{"compound": "La-Zn-Al compound La₃Zn₃Al₂", "space_group": "Cmcm, no. 63", "method": "r²SCAN", "NN Zn–Al separation [Å]": 2.61, "NN La–Zn separation [Å]": 3.16}
{"compound": "Sc13Ni2", "space_group": "P-1", "method": "r²SCAN", "NN Sc–Ni separation [Å]": 2.57, "dNN(Sc–Sc) [Å]": 3.04}
{"compound": "NbFeCoIr", "space_group": "Pmmm", "method": "r²SCAN", "NN Fe–Ir separation [Å]": 2.64, "NN Nb–Co separation [Å]": 2.64}
{"compound": "BaIrZnAl2", "space_group": "P4/mmm", "method": "r²SCAN", "NN Ir–Al separation [Å]": 2.39, "NN Ir–Zn separation [Å]": 2.49, "NN Ba–Zn separation [Å]": 3.38}
{"compound": "Tl₄MgU₃Te₈ (thallium magnesium uranium telluride)", "space_group": "R3̄m, no. 166", "method": "r²SCAN+rVV10", "NN Mg–Te separation [Å]": 3.04, "NN U–Te separation [Å]": 3.12, "NN Tl–Te separation [Å]": 3.41}
{"compound": "Sc2RhPt", "space_group": "P4/mmm", "method": "r²SCAN", "NN Sc–Pt separation [Å]": 2.81, "NN Sc–Rh separation [Å]": 2.81}
{"compound": "K-Na-Bi compound KNa₂Bi", "space_group": "Fm3̄m, no. 225", "method": "r²SCAN+rVV10", "NN K–Na separation [Å]": 3.38, "NN Na–Bi separation [Å]": 3.38}
{"compound": "Au-Zn-Al compound Au₇Zn₂Al", "space_group": "P3m1, no. 156", "method": "r²SCAN", "NN Au–Zn separation [Å]": 2.54, "NN Au–Al separation [Å]": 2.59, "dNN(Au–Au) [Å]": 2.81}